When ruthenium rhenium oxide (RuReO$_6$) [R$\bar{3}$] is calculated with r²SCAN, the density is 6.41 g/cm³, the energy above competing phases is 57 meV/atom, the cohesive energy is 5.18 eV/atom and the states at Fermi level is 0.14 per eV per atom. When Rb3NiO2(O2)2 [P-1] is calculated with r2SCAN+U, the density is 3.45 g/cm³ and the energy above competing phases is 25 meV/atom. When CsLaTe2 [P63/mmc] is calculated with GGA-PBE, the density is 4.97 g/cm³ and the cohesive energy is 3.95 eV/atom. We ran r²SCAN on thortveitite-type Er$_2$Si$_2$O$_7$ and found that its density is 5.97 g/cm³ and its energy above competing phases is -25 meV/atom. Experimentally, Er2Si2O7 (C2/m) has a density of 5.78 g/cm³ (type C (monoclinic), powder, 293 K, pycnometer).